DFT results

NiPt2Fe (space group C2/m, No. 12) was studied in HSE (remark: another spin order may be lower), where its total spin moment equals 5.36 μB/formula unit.
Within r²SCAN+rVV10, Au3AgO6 (space group I4_1/a, No. 88) is found to have a total spin moment of 0.00 μB/formula unit.
ZrAg2Cl6 (space group P-31m, No. 162) was studied in r²SCAN+D4, where its total spin moment equals 0.00 μB/formula unit.
Within r²SCAN, FeCu2Ba2F12 (space group P-1, No. 2) is found to have a total spin moment of 0.00 μB/formula unit.
Within r²SCAN+U, In2O3 (space group P-4m2, No. 115) is found to have a total spin moment of 0.00 μB/formula unit.
Within r²SCANh, 1:2 ordered perovskite Nb2CaBa3O9 is found to have a total spin moment of 0.00 μB/formula unit.
Within r²SCAN, Gd2SrO4 (space group Fd-3m, No. 227) is found to have a total spin moment of 0.00 μB/formula unit.
Within r²SCAN+U, Mn3Zn2O8 (space group R-3m, No. 166) (remark: the magnetic order is undecided) is found to have a total spin moment of 0.00 μB/formula unit.